Ba2PtAgN [P4/mmm] by r2SCAN+rVV10 → resistivity times mean free path along worst axis 28.9 ×10⁻¹⁶ Ω m²
Ni2RuRh3 [Fddd, #70] by r²SCAN → formation energy 0.06 eV per atom
NbV5Ir2 [P-4m2] by r²SCAN → interband ε2 (3 eV) 18, interband ε2 (5 eV) 11
ZrTiPt2Si2 [P-4m2], -2.4% biaxial strain in the (100) plane by r²SCAN → lowest optical phonon at the zone centre (negative if imaginary) 103.7 cm⁻¹
Ca2IrPd3Sb4 [P-4m2, #115] by r²SCAN → permittivity at 633 nm (ε1) -6.3, permittivity at 633 nm (ε2) 8.6
Cs9Sc(BO3)4(011) surface [C2, #5] by r²SCAN (remark: perhaps lowered by a distortion) → surface energy 0.20 J/m²
K2SrCdF6 [P21/c, #14] by r²SCAN → electrons per atom (filled shells, K 3p) 6.0, band centre from the valence band top (filled shells, K 3p) -10.05 eV, electrons per atom (filled shells, Cd 4d) 10, band centre from the valence band top (filled shells, Cd 4d) -4.49 eV, electrons per atom (filled shells, F 2p) 5.8, band centre from the valence band top (filled shells, F 2p) -1.21 eV
CaMg2Pd9 [P4/mmm] by r²SCAN → colour CIELAB (L*) 79, colour CIELAB (a*) 0.00, colour CIELAB (b*) 0.00, colour CIELAB (C*) 0.00